{"formula": "Be2Ge2As3P", "sg": "C2", "case": "(101) surface", "xc": "r2SCAN meta-GGA", "surface formation energy [J/m²]": 1.02}
{"formula": "BaMg4Ga2", "sg": "Cmmm, #65", "xc": "r2SCAN meta-GGA", "average Bader volume of Ba [Å3]": 28.8, "average Bader volume of Mg [Å3]": 15.3, "average Bader volume of Ga [Å3]": 42.2}